Computed values

C13H11CuN3O6 (space group P-1, #2) was studied in r2SCAN+rVV10 shifted to the HSE06 gap, where its n(589 nm) at 57° from the a axis equals 1.53, its n(589 nm) at 36° from the a axis equals 1.91 and its n(589 nm) at 37° from c equals 2.08.
Ba4LaIr3O12 (space group C2/m) was studied in r2SCAN shifted to the HSE06 gap, where its n(589 nm) at 11° from the a axis equals 1.21, its RI at 589 nm (along b) equals 1.64 and its n(589 nm) at 11° from c equals 3.54.